DFT results

compound; space group; theory; volume of the unit cell [Å³]; number of atoms in the cell; volume per atom [Å³]
tetragonal CsSc₃Rh₂Sn; I4/mmm; DFT (r2SCAN); 706.7; 28; 25.24